1. LaPdSi3 (I4mm): DFT-PBEsol logarithmically averaged phonon energy ħω_log 19.5 meV, defect-free London length λ$_{L}$ 51 nm, coherence length ξ of the defect-free superconductor 2348 nm, λ × mean-squared phonon energy 252 meV²